r2SCAN predicts that Rb₃WS₄ (I4̄3m) has a formation energy from the elements of -1.14 eV per atom.

PBE gives orthorhombic perovskite NaOsO₃ a formation energy from the elements of -1.25 eV per atom.

r2SCAN gives Ba₆Ga₂Sn (Immm) a formation energy from the elements of -0.42 eV per atom.

LDA predicts that Y₂Ru₆Al₃B (P6̄m2) (remark: doubtful: it includes the strain energy of another functional's geometry) has a formation energy from the elements of -0.27 eV per atom.

r2SCAN gives GeSi (C2/m) a formation energy from the elements of 0.05 eV per atom.

LDA predicts that MgCuO₂ (Cmme) has a formation energy from the elements of -1.90 eV per atom.

LDA gives Ni2AuIn (P4/mmm) (remark: doubtful: it includes the strain energy of another functional's geometry) a formation energy from the elements of -0.13 eV per atom.

HSE06 gives RbCd₃ZnPAs₂ (Pmm2) a formation energy from the elements of -0.30 eV per atom.